Computed values

With r2SCAN meta-GGA, we obtain for tetragonal Y2MgRu [P4/mmm] an energy above the hull (EAH) of 0.0 meV per atom, a crystal binding energy relative to isolated atoms of 4.35 eV/atom, a DOS(EF) of 0.58 per eV per atom, a bare Sommerfeld coefficient of 5.48 mJ/(mol K²) and a ρ_calc of 5.20 g cm⁻³.
Calculations on ZrPtCuAl [F-43m] with r2SCAN meta-GGA yield an energy above the hull (EAH) of 53 meV per atom, a crystal binding energy relative to isolated atoms of 5.52 eV/atom, a DOS(EF) of 0.33 per eV per atom, a bare Sommerfeld coefficient of 3.08 mJ/(mol K²), a ρ_calc of 9.84 g cm⁻³ and an energy of formation including the spin-orbit interaction of -0.796 eV/atom.
With r2SCAN+U, we obtain for orthorhombic Eu2MnSbO7 [Imma] an energy above the hull (EAH) of 0.0 meV per atom, a DOS(EF) of 0.48 per eV per atom, a bare Sommerfeld coefficient of 12.4 mJ/(mol K²), a ρ_calc of 7.13 g cm⁻³ and an energy of formation including the spin-orbit interaction of -2.591 eV/atom.
Calculations on monoclinic BaMg2Si2 [P21/m] with r2SCAN meta-GGA yield an energy above the hull (EAH) of 50 meV per atom, a crystal binding energy relative to isolated atoms of 3.31 eV/atom, a DOS(EF) of 0.16 per eV per atom, a bare Sommerfeld coefficient of 1.90 mJ/(mol K²) and a ρ_calc of 3.32 g cm⁻³.
Calculations on orthorhombic Y2CoIr2 [Immm] with r2SCAN meta-GGA yield an energy above the hull (EAH) of 20 meV per atom, a crystal binding energy relative to isolated atoms of 6.12 eV/atom, a DOS(EF) of 0.60 per eV per atom, a bare Sommerfeld coefficient of 7.05 mJ/(mol K²), a ρ_calc of 10.56 g cm⁻³ and an energy of formation including the spin-orbit interaction of -0.671 eV/atom.
With r2SCAN meta-GGA, we obtain for orthorhombic TiCoNi2 [Amm2] an energy above the hull (EAH) of 33 meV per atom, a crystal binding energy relative to isolated atoms of 5.02 eV/atom, a DOS(EF) of 0.40 per eV per atom, a bare Sommerfeld coefficient of 3.76 mJ/(mol K²) and a ρ_calc of 8.13 g cm⁻³.
With r2SCAN meta-GGA, we obtain for orthorhombic VNi2Rh5 [Fmm2] an energy above the hull (EAH) of 80 meV per atom, a crystal binding energy relative to isolated atoms of 5.29 eV/atom, a DOS(EF) of 0.94 per eV per atom, a bare Sommerfeld coefficient of 17.76 mJ/(mol K²) and a ρ_calc of 10.88 g cm⁻³.
With r2SCAN meta-GGA, we obtain for cubic Ni2PtSe4 [Fd-3m] an energy above the hull (EAH) of 73 meV per atom, a crystal binding energy relative to isolated atoms of 3.91 eV/atom, a DOS(EF) of 0.48 per eV per atom, a bare Sommerfeld coefficient of 7.91 mJ/(mol K²), a ρ_calc of 8.01 g cm⁻³ and an energy of formation including the spin-orbit interaction of -0.313 eV/atom.
With r2SCAN meta-GGA, we obtain for Ca2Cu4AlSi3 [P-4m2] an energy above the hull (EAH) of 25 meV per atom, a crystal binding energy relative to isolated atoms of 4.13 eV/atom, a DOS(EF) of 0.35 per eV per atom, a bare Sommerfeld coefficient of 8.3 mJ/(mol K²) and a ρ_calc of 4.55 g cm⁻³.
With r2SCAN meta-GGA, we obtain for orthorhombic UPdSi [Pnma] an energy above the hull (EAH) of 0.0 meV per atom, a crystal binding energy relative to isolated atoms of 5.39 eV/atom, a DOS(EF) of 0.75 per eV per atom, a bare Sommerfeld coefficient of 5.31 mJ/(mol K²), a ρ_calc of 10.74 g cm⁻³ and an energy of formation including the spin-orbit interaction of -0.648 eV/atom.
Calculations on monoclinic Sc2Co2Si [C2/c] with r2SCAN meta-GGA yield an energy above the hull (EAH) of 80 meV per atom, a crystal binding energy relative to isolated atoms of 4.94 eV/atom, a DOS(EF) of 0.46 per eV per atom, a bare Sommerfeld coefficient of 5.35 mJ/(mol K²) and a ρ_calc of 5.16 g cm⁻³.
With r2SCAN meta-GGA, we obtain for tetragonal Ca2RhIr3Sn4 [P-4m2] an energy above the hull (EAH) of 21 meV per atom, a crystal binding energy relative to isolated atoms of 4.95 eV/atom, a DOS(EF) of 0.46 per eV per atom, a bare Sommerfeld coefficient of 10.7 mJ/(mol K²), a ρ_calc of 9.56 g cm⁻³ and an energy of formation including the spin-orbit interaction of -0.535 eV/atom.
Calculations on cubic Nb6FeIr [Pm-3] with r2SCAN meta-GGA yield an energy above the hull (EAH) of 11 meV per atom, a crystal binding energy relative to isolated atoms of 6.54 eV/atom, a DOS(EF) of 0.84 per eV per atom, a bare Sommerfeld coefficient of 15.92 mJ/(mol K²), a ρ_calc of 9.92 g cm⁻³ and an energy of formation including the spin-orbit interaction of -0.247 eV/atom.
With r2SCAN meta-GGA, we obtain for tetragonal LaV2Ge2 [I4/mmm] an energy above the hull (EAH) of 51 meV per atom, a crystal binding energy relative to isolated atoms of 4.78 eV/atom, a DOS(EF) of 0.60 per eV per atom, a bare Sommerfeld coefficient of 7.10 mJ/(mol K²) and a ρ_calc of 6.61 g cm⁻³.
With r2SCAN meta-GGA, we obtain for tetragonal Eu5Si3H [I422] an energy above the hull (EAH) of 1 meV per atom, a crystal binding energy relative to isolated atoms of 3.65 eV/atom, a DOS(EF) of 1.05 per eV per atom, a bare Sommerfeld coefficient of 22.41 mJ/(mol K²) and a ρ_calc of 6.20 g cm⁻³.
With r2SCAN meta-GGA, we obtain for tetragonal MgPd3Zn2 [P4/mmm] an energy above the hull (EAH) of 8 meV per atom, a crystal binding energy relative to isolated atoms of 3.46 eV/atom, a DOS(EF) of 0.22 per eV per atom, a bare Sommerfeld coefficient of 3.12 mJ/(mol K²) and a ρ_calc of 9.05 g cm⁻³.
Calculations on cubic SrPd3Rh4O12 [Im-3] with r2SCAN meta-GGA yield an energy above the hull (EAH) of 50 meV per atom, a crystal binding energy relative to isolated atoms of 4.54 eV/atom, a DOS(EF) of 0.56 per eV per atom, a bare Sommerfeld coefficient of 26.6 mJ/(mol K²) and a ρ_calc of 7.79 g cm⁻³.
With r2SCAN meta-GGA, we obtain for tetragonal Rh3GeB [P4/mbm] an energy above the hull (EAH) of 55 meV per atom, a crystal binding energy relative to isolated atoms of 5.68 eV/atom, a DOS(EF) of 0.18 per eV per atom, a bare Sommerfeld coefficient of 2.15 mJ/(mol K²) and a ρ_calc of 9.99 g cm⁻³.
Calculations on Ca2CoZnN [P4/mmm] with r2SCAN meta-GGA yield an energy above the hull (EAH) of 111 meV per atom, a crystal binding energy relative to isolated atoms of 3.50 eV/atom, a DOS(EF) of 0.51 per eV per atom, a bare Sommerfeld coefficient of 6.05 mJ/(mol K²) and a ρ_calc of 4.05 g cm⁻³.
With r2SCAN meta-GGA, we obtain for VIr4Ga3 [I4/mmm] an energy above the hull (EAH) of 52 meV per atom, a crystal binding energy relative to isolated atoms of 5.70 eV/atom, a DOS(EF) of 0.21 per eV per atom, a bare Sommerfeld coefficient of 4.00 mJ/(mol K²), a ρ_calc of 15.38 g cm⁻³ and an energy of formation including the spin-orbit interaction of -0.463 eV/atom.
With r2SCAN meta-GGA, we obtain for orthorhombic Sc2AuZn3 [Pmm2] an energy above the hull (EAH) of 13 meV per atom, a crystal binding energy relative to isolated atoms of 3.17 eV/atom, a DOS(EF) of 0.50 per eV per atom, a bare Sommerfeld coefficient of 7.14 mJ/(mol K²), a ρ_calc of 7.61 g cm⁻³ and an energy of formation including the spin-orbit interaction of -0.541 eV/atom.
With r2SCAN+rVV10, we obtain for tetragonal ordered LaAs0.5P0.5 [P4/mmm] an energy above the hull (EAH) of 7 meV per atom, a crystal binding energy relative to isolated atoms of 5.59 eV/atom, a DOS(EF) of 0.018 per eV per atom, a bare Sommerfeld coefficient of 0.08 mJ/(mol K²) and a ρ_calc of 5.57 g cm⁻³.
Calculations on orthorhombic Au2ZnIn2 [Pmmn] with r2SCAN meta-GGA yield an energy above the hull (EAH) of 55 meV per atom, a crystal binding energy relative to isolated atoms of 2.85 eV/atom, a DOS(EF) of 0.27 per eV per atom, a bare Sommerfeld coefficient of 3.25 mJ/(mol K²), a ρ_calc of 11.2 g cm⁻³ and an energy of formation including the spin-orbit interaction of -0.237 eV/atom.
Calculations on rhombohedral Pd3CuGa4 [R3] with r2SCAN meta-GGA yield an energy above the hull (EAH) of 6 meV per atom, a crystal binding energy relative to isolated atoms of 3.96 eV/atom, a DOS(EF) of 0.17 per eV per atom, a bare Sommerfeld coefficient of 3.12 mJ/(mol K²) and a ρ_calc of 9.49 g cm⁻³.
Calculations on orthorhombic LaCrAl4 [Pmma] with r2SCAN meta-GGA yield an energy above the hull (EAH) of 95 meV per atom, a crystal binding energy relative to isolated atoms of 3.93 eV/atom, a DOS(EF) of 0.28 per eV per atom, a bare Sommerfeld coefficient of 3.96 mJ/(mol K²) and a ρ_calc of 4.26 g cm⁻³.
Calculations on Ti2V2N3 [C2/m] with r2SCAN meta-GGA yield an energy above the hull (EAH) of 72 meV per atom, a crystal binding energy relative to isolated atoms of 6.23 eV/atom, a DOS(EF) of 0.49 per eV per atom, a bare Sommerfeld coefficient of 7.98 mJ/(mol K²) and a ρ_calc of 5.60 g cm⁻³.
With r2SCAN meta-GGA, we obtain for orthorhombic Ca6Pd2Ag [Immm] an energy above the hull (EAH) of 34 meV per atom, a crystal binding energy relative to isolated atoms of 3.03 eV/atom, a DOS(EF) of 0.56 per eV per atom, a bare Sommerfeld coefficient of 11.97 mJ/(mol K²) and a ρ_calc of 3.55 g cm⁻³.
Calculations on Ca2Ga [Pnma] with r2SCAN meta-GGA yield an energy above the hull (EAH) of 21 meV per atom, a crystal binding energy relative to isolated atoms of 2.72 eV/atom, a DOS(EF) of 0.75 per eV per atom, a bare Sommerfeld coefficient of 5.28 mJ/(mol K²) and a ρ_calc of 2.85 g cm⁻³.
Calculations on rhombohedral Mg4Pd5Sn4 [R3m] with r2SCAN meta-GGA yield an energy above the hull (EAH) of 1 meV per atom, a crystal binding energy relative to isolated atoms of 3.70 eV/atom, a DOS(EF) of 0.40 per eV per atom, a bare Sommerfeld coefficient of 12.2 mJ/(mol K²), a ρ_calc of 7.21 g cm⁻³ and an energy of formation including the spin-orbit interaction of -0.593 eV/atom.
With r2SCAN meta-GGA, we obtain for tetragonal Mo2MnSnN [P4/mmm] an energy above the hull (EAH) of 128 meV per atom, a crystal binding energy relative to isolated atoms of 4.65 eV/atom, a DOS(EF) of 0.53 per eV per atom, a bare Sommerfeld coefficient of 6.25 mJ/(mol K²), a ρ_calc of 8.99 g cm⁻³ and an energy of formation including the spin-orbit interaction of -0.145 eV/atom.
Calculations on orthorhombic Sr4PdPt3 [Pmm2] with r2SCAN meta-GGA yield an energy above the hull (EAH) of 21 meV per atom, a crystal binding energy relative to isolated atoms of 4.35 eV/atom, a DOS(EF) of 0.15 per eV per atom, a bare Sommerfeld coefficient of 2.80 mJ/(mol K²), a ρ_calc of 8.15 g cm⁻³ and an energy of formation including the spin-orbit interaction of -0.761 eV/atom.
Calculations on orthorhombic Ba2AgSi [Amm2] with r2SCAN meta-GGA yield an energy above the hull (EAH) of 80 meV per atom, a crystal binding energy relative to isolated atoms of 3.24 eV/atom, a DOS(EF) of 0.60 per eV per atom, a bare Sommerfeld coefficient of 5.72 mJ/(mol K²) and a ρ_calc of 4.99 g cm⁻³.